Calculated properties

Q: What does r2SCAN give for La2Rh3GaGe4 (space group P-4m2)?
A: The theoretical bandgap energy is 0.00 eV.